First-principles data

* orthorhombic perovskite GaYO₃: DFT-r2SCAN mean linear thermal expansion (100 K) 3.2 ppm/K, mean linear thermal expansion (200 K) 6.5 ppm/K, mean linear thermal expansion (300 K) 8.2 ppm/K, mean linear thermal expansion (400 K) 9.1 ppm/K, mean linear thermal expansion (500 K) 9.5 ppm/K, mean linear thermal expansion (700 K) 9.9 ppm/K
* zinc-blende cadmium selenide: r2SCAN+rVV10 mean linear thermal expansion (1000 K) 3.3 ppm/K, mean linear thermal expansion (1300 K) 3.4 ppm/K
* Bi12NbO20 (I23): DFT-r2SCAN mean linear thermal expansion (1000 K) 15.7 ppm/K
* TiNb3O6 (R-3): r2SCAN+U mean linear thermal expansion (100 K) 1.5 ppm/K, mean linear thermal expansion (200 K) 3.6 ppm/K, mean linear thermal expansion (300 K) 4.8 ppm/K, mean linear thermal expansion (400 K) 5.5 ppm/K, mean linear thermal expansion (500 K) 5.8 ppm/K, mean linear thermal expansion (700 K) 6.2 ppm/K
* La2MoO6 (I41/acd): DFT-r2SCAN mean linear thermal expansion (100 K) 5.9 ppm/K, mean linear thermal expansion (200 K) 9.0 ppm/K, mean linear thermal expansion (300 K) 10.2 ppm/K, mean linear thermal expansion (400 K) 10.8 ppm/K, mean linear thermal expansion (500 K) 11.0 ppm/K, mean linear thermal expansion (700 K) 11.3 ppm/K
* Ta5Ge3 (I4/mcm): DFT-r2SCAN mean linear thermal expansion (1000 K) 8.1 ppm/K, mean linear thermal expansion (1300 K) 8.1 ppm/K
* 8H-silicon carbide: DFT-r2SCAN mean linear thermal expansion (100 K) 0.2 ppm/K, mean linear thermal expansion (200 K) 1.2 ppm/K, mean linear thermal expansion (300 K) 2.4 ppm/K, mean linear thermal expansion (400 K) 3.3 ppm/K, mean linear thermal expansion (500 K) 3.9 ppm/K, mean linear thermal expansion (700 K) 4.6 ppm/K [experiment: SiC (phase not stated): linear thermal expansion coefficient = 4.7 10⁻⁶/K (293 to 1773 K)]